Computed values

We ran r2SCAN meta-GGA on the tetragonal SrPdF4 (1 1 2) surface (space group I4/mcm, #140) (top layer F, then 2 F) and found that its filled surface states above valence top is 0.56 eV and its tensile surface stress averaged over directions is -0.2 N/m.
When the (111) surface of TlMoO2(PO4) (space group Fddd) (ending in O over O and TlO) is calculated with r2SCAN meta-GGA, the filled surface states above valence top is 0.17 eV and the tensile surface stress averaged over directions is 0.1 N/m.
When the (100) surface of AgBiCr4O14 (space group I4) (ending in O over O, half a plane of O and Cr) is calculated with r2SCAN meta-GGA, the filled surface states above valence top is 0.35 eV, the empty surface states below conduction bottom is 0.10 eV and the tensile surface stress averaged over directions is 0.9 N/m.
When the delta′-SrSiO3 (1 0 -2) surface (top layer O (out of SrO), then Sr (out of SrO) and Si) is calculated with r2SCAN meta-GGA, the filled surface states above valence top is 0.18 eV, the empty surface states below conduction bottom is 0.89 eV and the tensile surface stress averaged over directions is 1.0 N/m.
When the (10-2) surface of PrSc3(BO3)4 (space group C2/c) (ending in half a plane of B4O12 over PrSc3) is calculated with r2SCAN meta-GGA (remark: 4f levels left out), the filled surface states above valence top is 0.95 eV, the empty surface states below conduction bottom is 0.40 eV and the tensile surface stress averaged over directions is 0.7 N/m.
When the orthorhombic FeGaO3 (0 1 0) surface (space group Pna21, #33) (top layer O, then half a layer of O and Fe) is calculated with r2SCAN+U, the filled surface states above valence top is 0.64 eV and the tensile surface stress averaged over directions is 1.3 N/m.
We ran r2SCAN+rVV10 on the orthorhombic BaSrMgAsP (1 0 0) surface (space group Cmc21, #36) (top layer BaSrMgAsP, then BaSrMgAsP) and found that its filled surface states above valence top is 0.17 eV and its tensile surface stress averaged over directions is 0.1 N/m.
When the orthorhombic KBaAsO4 (1 0 0) surface (space group Pnma, #62) (top layer Ba (out of BaO), then O (out of BaO), K, O, 2 O, As, As, 2 O, O, K, BaO, BaO and K) is calculated with r2SCAN meta-GGA, the filled surface states above valence top is 0.28 eV and the tensile surface stress averaged over directions is -0.1 N/m.
When the monoclinic SrMgP3O2N5 (1 0 -2) surface (space group P21/c, #14) (top layer PN, then O) is calculated with r2SCAN meta-GGA, the filled surface states above valence top is 0.56 eV, the empty surface states below conduction bottom is 1.26 eV and the tensile surface stress averaged over directions is 1.5 N/m.